## TbPO$_{4}$(100) (I4$_{1}$/amd) covered by TaB$_{2}$(10-11) (P6/mmm)
r2SCAN+rVV10 results
shortest nearest-neighbor distance across the interface: 1.57 Å
interface dipole potential: 0.24 eV

## I4mm Pb2ZrTiO6(100) [perovskite (110)] on P4mm BaTiO3(110), fit 3
r2SCAN+rVV10 results
shortest nearest-neighbor distance across the interface: 1.91 Å